Computed values

- kagome FeSn (#191): GGA-PBEsol mean spin polarisation of the phonon-limited current 25 %, phonon-limited current spin polarization P, maximized over direction 33 %, magnitude of the mean phonon-limited current spin polarization 25 %, ρph(300 K) along the most conductive axis 14.90 μΩ-cm